First-principles data

Rb2LiCuMg2Te3Se (P1, No. 1) | HSE06 | computed smallest direct gap: 2.86 eV | computed fundamental gap including spin–orbit effects: 2.68 eV
intermetallic NbWCu2Al4 (C2, No. 5) | PBEsol | V/N: 14.4 A^3/atom
Na(100)/Rb2CaH4(001) interface | r2SCAN+rVV10 (remark: this method failed a lab check: work of separation) | ideal work of separation (W_sep): 0.202 J/m^2
CuGeSiP3 (Cm, No. 8) | r2SCAN | Im ε_inter at ħω = 0.5 eV: 0.91 | Im ε_inter at ħω = 0.75 eV: 0.90 | Im ε_inter at ħω = 1 eV: 1.7 | Im ε_inter at ħω = 1.25 eV: 1.6 | Im ε_inter at ħω = 1.5 eV: 1.8 | Im ε_inter at ħω = 2 eV: 4.6
Ti2Co3Cu3 (Fmmm) | EAM (force field) (remark: doubtful: it relaxed to a cell whose proportions differ from the given one's by over 8%) | V/N: 12.8 A^3/atom
nickel iridium telluride NiIr2Te4 (Fd-3m, No. 227) | r2SCAN | average Bader volume of Ir: 19.8 Å³ | average Bader volume of Ni: 16.8 Å³ | average Bader volume of Te: 26.2 Å³
GeTe2 (P4_2/mnm, No. 136) | PBEsol | V/N: 29.7 A^3/atom
strontium calcium telluride SrCa3Te4 (Cmmm, No. 65), F-for-Te substitution (FTe), 4h position, fractional coordinates 0.26, 0, 0.5, optimal growth conditions for forming this defect | r2SCAN+rVV10 with HSE06 band edges | defect formation enthalpy with the Fermi energy at midgap: 0.35 eV
LaSc2In3 (P4/mmm) | PBEsol | V/N: 24.1 A^3/atom
NbP2S6 (P1) | r2SCAN+rVV10 | energy above the convex hull: 39 meV per atom | cohesive energy of the solid: 4.12 eV per atom | calculated density: 2.88 g/cm³
intermetallic Mg3Sc2Au2Zn (P-4m2, No. 115) | r2SCAN | N(E) within ~0.2 eV of E_F: 0.462 states/eV per atom
manganese cobalt antimonide MnCoSb (Fm-3m, No. 225) | r2SCAN | maximum phonon frequency: 287 cm⁻¹ | ⟨ω_ph⟩: 177 cm⁻¹ | Debye temp. (from avg. phonon frequency): 340 K | largest phonon band gap: 10 cm⁻¹ | zero-point vibrational energy (ZPVE): 33.0 meV per atom | gravimetric heat capacity at constant volume (298 K): 0.297 J/(g K)
BaNiS2 (P4/nmm) | r2SCAN | wavelength at the reflectance minimum: 550 nm | reflectivity at the bottom of the spectral dip: 16 %
I-4 ZnGa2S4(100) on F-43m BeSe(100) | r2SCAN+rVV10 with HSE06 band edges | valence band lineup (ZnGa2S4 measured from BeSe): -0.787 eV | conduction band lineup (ZnGa2S4 measured from BeSe): -0.550 eV
crystalline AlTc/a-HfO2 interface | r2SCAN with HSE06 band edges (remark: a learned potential made the glass; doubtful) | hole Schottky barrier: 3.876 eV
intermetallic ScTi2Co3 (P4/mmm, No. 123) | r2SCAN | G-modulus: 85.4 GPa | Young's modulus of elasticity: 213 GPa | Poisson coefficient: 0.25 | calculated density: 6.25 g/cm³ | modulus of hydrostatic compression: 141 GPa | universal anisotropy index (5G_V/G_R + K_V/K_R − 6): 0.01
EuMo2Ge2N (P4/mmm, No. 123) | r2SCAN | number of electrons in occupied 4s states per Ge atom: 1.2 | Ge 4s-band center vs. E_F (occupied states): -9.53 eV | number of electrons in occupied 4p states per Ge atom: 2.7 | Ge 4p-band center vs. E_F (occupied states): -3.44 eV | number of electrons in occupied 2p states per N atom: 4.0 | N 2p-band center vs. E_F (occupied states): -5.54 eV
Er2Si4CN6 (P2_1/c, No. 14) | r2SCAN | G-modulus: 111 GPa | Young's modulus of elasticity: 278 GPa
calcium gold oxide CaAu2O4 (I4_1/a, No. 88), N-for-O substitution (NO), chemical potential limit: equilibrium with host decomposition phases | r2SCAN with HSE06 band edges | defect formation enthalpy with the Fermi energy at midgap: 3.71 eV
lutetium zirconium titanium phosphide LuZrTi2P2 (I4mm, No. 107), under biaxial strain of -0.75% in the (001) plane | PBEsol | lowest optical-branch frequency at the BZ center (negative for an imaginary mode): 130.2 cm⁻¹
chromium titanium fluoride CrTiF6 (P-1, No. 2) | r2SCAN+U | antiferromagnetic ordering temperature: 36 K | mean-field estimate of the ordering temperature: 56 K | θ_CW: 23 K | bandwidth of the spin-wave dispersion: 36 meV | maximum spin wave speed c_max: 2.4 km s⁻¹ | slowest spin-wave velocity v_sw: 1.1 km s⁻¹
Y3SiTe2 (Immm) | r2SCAN+rVV10 | width of the hyperbolic region: 0.00 eV | average imaginary part of the interband relative permittivity (800–2500 nm): 2.3
double perovskite Ba2MgWO6 (Fm-3m) | r2SCAN (remark: of the electrons alone, at long wavelengths) | refr. index: 2.06 | Δn: 0.000
intermetallic Ta2NbMo3 (R-3m, No. 166) | WC | N(E) within ~0.4 eV of E_F: 0.810 states/eV per atom
terbium gold antimonide Tb2AuSb4 (P-4m2, No. 115) | r2SCAN+rVV10 | calculated density: 9.09 g/cm³ | energy relative to competing phases: 32 meV per atom | total DOS at the Fermi energy: 0.38 per eV per atom
C6H4N4O3Zn (P2_1/c, No. 14), missing H atom (VH), crystallographic site 4e, x/a = 0.47, y/b = 0.63, z/c = 0.23 | r2SCAN+rVV10 with HSE06 band edges (remark: further charges may be stable) | number of unpaired electrons in the +1 charge state: 0.00 | number of unpaired electrons in the 0 charge state: 1 | number of unpaired electrons in the -1 charge state: 0.00
MnNi6Ir (P4/mmm) | r2SCAN | Im ε_inter at ħω = 0.5 eV: 57 | Im ε_inter at ħω = 0.75 eV: 43 | Im ε_inter at ħω = 1 eV: 55 | Im ε_inter at ħω = 1.25 eV: 45 | Im ε_inter at ħω = 1.5 eV: 38 | Im ε_inter at ħω = 2 eV: 26
α-Mg2C3, +4.5% shear deformation between [001] and [010] | r2SCAN | mean NN distance: 1.671 Å | min. C–1NN distance: 1.323 Å | distance from C to its farthest first-shell neighbor: 1.323 Å
intermetallic Sc4Co2Pt (R-3m, No. 166) | r2SCAN | formation enthalpy: -0.48 eV per atom
AgB4O6F (C2, No. 5) | r2SCAN | hole effective mass along the b axis: 7.0 mₑ | a-axis hole mass m_h,a: 22 mₑ
SrTeO3·H2O (100) (P2_1/c, No. 14), terminated by H over O | r2SCAN+rVV10 | E_surf: 0.23 J/m^2
calcium indium tin nitride CaIn2SnN4 (I-42m, No. 121) | the RPA on formation and cohesion (on r2SCAN's orbitals) | RPA cohesive energy: 3.85 eV per atom